Within r2SCAN, ZrFePt2 (space group I4/mmm) is found to have a density of states at the Fermi level of 0.46 per eV per atom.
Within r2SCAN, CaPtAu2Ga4 (space group R-3m) is found to have a density of states at the Fermi level of 0.36 per eV per atom.